* trigonal TlMgMnCl6 in P-3, trigonal: r2SCAN+U+rVV10 Tl 6s electron count per atom (filled states) 1.5, occupied Tl 6s band center relative to the valence band maximum -3.89 eV, Tl 6p electron count per atom (filled states) 1.0, Mn 3d electron count per atom (filled states) 5.2, occupied Mn 3d band center relative to the valence band maximum -2.74 eV, Cl 3p electron count per atom (filled states) 5.6
* MnO2 in Pbcn, (110) surface: r2SCAN+U surface ionisation energy 7.27 eV
* Sn2SeI2 in R-3m: r2SCAN+rVV10 shortest Sn–Se bond length 3.02 angstrom, shortest Sn–I bond length 3.17 angstrom
* monoclinic MoO(P2O7) in C2/m, monoclinic: r2SCAN+rVV10 and r2SCAN Fröhlich coupling constant α for electrons 3.21, binding energy of the electron polaron 289 meV, Fröhlich α (holes) 7.45, mean energy of the longitudinal polar phonons 87 meV
* monoclinic KPO3NH3 in P21/c, monoclinic, holes: r2SCAN with spin–orbit coupling (remark: The holes are so heavy that they may hop rather than move in bands, which the calculation assumes) 300 K Seebeck coefficient when doped to 1e+18 carriers per cubic centimeter 802 μV K⁻¹, 300 K Seebeck coefficient when doped to 1e+19 carriers per cubic centimeter 603 μV K⁻¹, 300 K Seebeck coefficient when doped to 1e+20 carriers per cubic centimeter 405 μV K⁻¹, 300 K Seebeck coefficient when doped to 1e+21 carriers per cubic centimeter 210 μV K⁻¹
* rhombohedral Ca3MgRh8 in R3m, rhombohedral: r2SCAN computed band-gap energy 0.00 eV
* LaBiSe in I4/mmm: r2SCAN+rVV10 density of states at the Fermi energy including spin-orbit interaction 0.13 per eV per atom
* trigonal SrSnTeO6 in P312, trigonal: HSE06 total magnetic moment per atom 0.00 Bohr magnetons per atom
* monoclinic Li4PtRuO6 in C2, monoclinic: HSE06 computed band-gap energy 1.92 eV
* tetragonal NbPd6Au2 in P42/mnm, tetragonal: r2SCAN unscreened Drude plasma frequency ħω_p 4.09 eV, plasmonic figure of merit −ε′/ε″ at 633 nm 0.02, solar absorptance αs (opaque) 36 %, luminous transmittance of a 10 nm thick film 13 %, spectral extent of optical hyperbolicity 0.00 eV, interband ε2 averaged over 800–2500 nm 41
* orthorhombic SrAgZn in Imm2, orthorhombic: r2SCAN real part ε1 of the complex permittivity for 633 nm light -9.3, imaginary part of the dielectric function at 633 nm 17
* triclinic Ba2GaHP4O14 in P-1, triclinic: r2SCAN shifted to the HSE06 gap direct absorption edge (α = 1 μm⁻¹) 7.98 eV, computed optical absorption onset relative to Eg 0.68 eV, direct absorption edge (α = 10 μm⁻¹) 8.47 eV, direct absorption coefficient at 589 nm 0.00 per μm, ideal solar cell efficiency for a 0.5 μm thick absorber with direct absorption only 0.0 %
* SrNi2S4 in P21/m: r2SCAN elastic stiffness C44 25.2 GPa, elastic stiffness C55 31.0 GPa, elastic stiffness C66 33.4 GPa, elastic stiffness C15 -11.3 GPa, elastic stiffness C25 -13.1 GPa, elastic stiffness C35 4.8 GPa
* triclinic MnH2I5 in P1, triclinic: r2SCAN+U+rVV10 shortest H–I bond length 1.72 angstrom, shortest Mn–I bond length 2.74 angstrom
* monoclinic CaMgSn2Se4 in P2/m, monoclinic: r2SCAN+rVV10 shortest Mg–Se bond length 2.83 angstrom, shortest Ca–Se bond length 2.91 angstrom, shortest Sn–Se bond length 2.97 angstrom
* triclinic NaSi3BO8 in P-1, triclinic, free carriers (electrons): HSE06 with spin–orbit coupling maximum PF/τ at room temperature 3.0 ×10¹⁰ W/(m K² s), maximum PF/τ at 600 K 8.3 ×10¹⁰ W/(m K² s), maximum PF/τ at 900 K 15 ×10¹⁰ W/(m K² s)